Compound  Space group  Method  Result
cubic perovskite BaZrO3  -  DFT (PBE)  unit cell volume (Z = 1) 75.62 Å³
Ca2IrH5  I4mm  r2SCAN meta-GGA  unit cell volume 188.0 Å³; number of atoms in the cell 16; volume per atom 11.75 Å³
ordered Zr0.5Ti0.5O2  I41md  r2SCAN meta-GGA  unit cell volume (24 atoms) 278.8 Å³; volume per atom 11.62 Å³
GaAlBN3  Cm  MACE-MPA-0+D3(BJ) (machine-learned potential)  unit cell volume 220.9 Å³; number of formula units Z 4; volume per atom 9.202 Å³